Computed values

1. CaAl$_2$As$_2$ (calcium aluminum arsenide) [#166]: r2SCAN-L volume of the unit cell (hexagonal axes) 346.5 Å³, number of formula units Z 3
2. HfGe (hafnium germanide) [#225]: DFT-PBEsol volume of the conventional unit cell 154.4 Å³, number of atoms in the cell 8
3. MgKBO$_3$ [#15]: DFT (LDA) volume of the conventional unit cell (24 atoms) 264.5 Å³, volume per atom 11.02 Å³
4. Zr$_4$AgSe$_2$ (zirconium silver selenide) [#139]: DFT (r2SCAN) conventional cell volume 305.2 Å³, number of formula units Z 2
5. MgMn2Ga2 [P4/mbm]: DFT (r2SCAN) volume of the conventional unit cell (10 atoms) 157.5 Å³
6. TaWAs$_2$ (tantalum tungsten arsenide) [#31]: DFT (r2SCAN) volume of the conventional unit cell 137.1 Å³, number of atoms in the cell 8
7. CsRbPb2Br6 [P4/mmm]: hybrid DFT (HSE06) volume of the conventional unit cell 421.5 Å³, number of formula units Z 1
8. Ba$_3$GeS$_3$O$_2$ [#35]: DFT-PBEsol volume of the conventional unit cell 458.1 Å³, number of atoms in the cell 18, volume per atom 25.45 Å³